Computed values

When Co2B (I4/mcm) is calculated with r2SCAN, the unit cell volume is 103.2 Å³, the number of atoms in the cell is 12 and the volume per atom is 8.597 Å³.
When CaLaPt (Cmcm, #63) is calculated with vdW-DF-cx, the volume of the unit cell (Z = 4) is 360.2 Å³.
We ran r2SCAN on RaPtBr5Cl (Cm, #8) and found that its conventional cell volume (16 atoms) is 503.8 Å³ and its volume per atom is 31.49 Å³.
When W3Mo5 (Imm2, #44) is calculated with r2SCAN, the volume of the conventional unit cell is 251.9 Å³, the number of formula units Z is 2 and the volume per atom is 15.74 Å³.
When Mg2Pt2Sn (Immm) is calculated with r2SCAN, the volume of the conventional unit cell is 187.3 Å³ and the number of formula units Z is 2.
When CaCeBi2O6 (P-1, #2) is calculated with r2SCAN, the volume of the unit cell (20 atoms) is 318.8 Å³.
When NiFe2O4 (Ima2) is calculated with HSE06, the conventional cell volume (56 atoms) is 585.2 Å³ and the volume per atom is 10.45 Å³.
We ran r²SCAN, at 300 K with vibrations on cubanite (CuFe2S3) (Pnma, #62) and found that its cell volume V is 445.2 Å³ and its number of formula units Z is 4.
We ran rVV10 on La5YCl6 (Cm, #8) and found that its unit cell volume is 760.4 Å³ and its number of formula units Z is 2.
When ZrSn3Se8 (P-3m1, #164) is calculated with optB88-vdW, the volume of the unit cell is 326.6 Å³ and the number of atoms in the cell is 12.
We ran BLYP on Co2SiGe2 (P-3m1, #164) and found that its cell volume V (5 atoms) is 71.40 Å³.
When ordered RbTa0.5Nb0.5O3 (Pmm2, #25) is calculated with r2SCAN, the cell volume is 135.4 Å³, the number of atoms in the cell is 10 and the volume per atom is 13.54 Å³.
When W2Ru3Ni (Cm) is calculated with PBEsol, the unit-cell volume is 165.3 Å³ and the number of atoms in the cell is 12.
We ran MS0 on MgLa3S (Pmmm) and found that its volume of the unit cell is 165.0 Å³ and its number of formula units Z is 1.
When Na2Li2ZrS2O2 (C2/m, #12) is calculated with PBEsol, the volume of the conventional unit cell is 266.1 Å³ and the number of atoms in the cell is 18.
We ran r²SCAN+rVV10 on W3TeSe5 (Cm) and found that its cell volume V is 389.7 Å³ and its number of atoms in the cell is 18.